First-principles data

Formula; Space group; System; Method; Coefficient of the T-linear term in the electronic heat capacity [mJ/(mol K²)]; observed
orthorhombic tantalum titanium manganese boride (TaTiMn4B2); #38; ε_[100] = +1.6%, uniaxial; PBEsol+DMFT; 33.608; -
orthorhombic MoPtAl intermetallic; #65; -; PBEsol+DMFT; 4.296; -
Sr2Cu2O5; Pbam; +1.2% uniaxial strain along [100]; PBEsol+DMFT; 3.033; -
cubic CrIr3 intermetallic; #221; (111) surface plane, 8.7 Å thick; PBEsol+DMFT; 19.404; -
monoclinic NiAgAl3 intermetallic; #8; using the NiAgIr3 cell parameters; PBEsol+DMFT; 5.425; -
VB3; C2/m; (001) surface, 5.5 Å film; PBEsol+DMFT; 1.812; -
hexagonal WTaRu6 intermetallic; #187; -; PBEsol+DMFT; 31.240; -
A15 V3Pb; #223; -; PBEsol+DMFT; 19.156; -
triclinic niobium oxide (NbO2); #2; -; PBEsol+DMFT; 2.130; -
TiAlSi; P-62m; -; PBEsol+DMFT; 8.223; -
TaRhCoPt; Pmmm; -; PBEsol+DMFT; 12.884; -
ThCr2Si2-type SrRh2As2; -; -; PBEsol+DMFT; 8.370; -
tetragonal V3Mo2Pd intermetallic; #123; -; PBEsol+DMFT; 19.536; -
monoclinic ordered VZrSe3.5Te0.5; #6; -; PBEsol+DMFT; 31.776; -
rhombohedral Pd4Ag intermetallic; #166; -; PBEsol+DMFT; 21.275; -
cubic ordered RhAl0.5Ga0.5; #225; 1/1 SL; PBEsol+DMFT; 1.502; -
CoNiCu3Al5; P4mm; (110) surface, 4.1 Å film; PBEsol+DMFT; 26.98; -
rhombohedral RhCo4NiGa2 intermetallic; #166; -; PBEsol+DMFT; 161.04; -
(100)-oriented B19 NbPt surface; -; 4.6 Å thick; PBEsol+DMFT; 7.858; -
cubic HfFeIrIn intermetallic; #216; (110) plane strained biaxially by +1.2%; PBEsol+DMFT; 3.104; -
rhombohedral RuCo2Ni2 intermetallic; #166; +1.6% equibiaxial strain in (0001), other strain components zero; PBEsol+DMFT; 69.30; -
monoclinic iron chromium sulfide (FeCr2S4); #12; (010) surface plane, 6.2 Å thick; PBEsol+DMFT; 54.908; -
tetragonal hafnium iron germanide (HfFeGe); #129; -; PBEsol+DMFT; 4.083; -
rocksalt VC; -; -; PBEsol+DMFT; 3.036; Sommerfeld coefficient 3.14 mJ/(mol K²) (nearly stoichiometric, composition closest to 1:1)